Simulation summary

Hf3Ta4C7 (space group P-1), Zr_Hf defect (site 2 of 2), 1 in 6 by hybrid DFT (HSE06) -> DOS near EF (about ±0.4 eV) 0.225 states/eV per atom
yuanjiangite (AuSn) by DFT (r2SCAN) -> modulus of rigidity 24 GPa, Young's modulus E 65 GPa; vs lab value: Young's modulus 71 GPa (δ, bulk specimen, resonance)
Pcca BiGaO3(100) on R-3c Al2O3(01-12) by r²SCAN+rVV10 with HSE06 band edges -> hole barrier from BiGaO3 into Al2O3 0.413 eV, electron barrier from Al2O3 into BiGaO3 -4.84 eV
Ba2Au3Bi (space group Fmmm) by DFT (r2SCAN) -> ρλ along the worst axis 235 ×10⁻¹⁶ Ω m²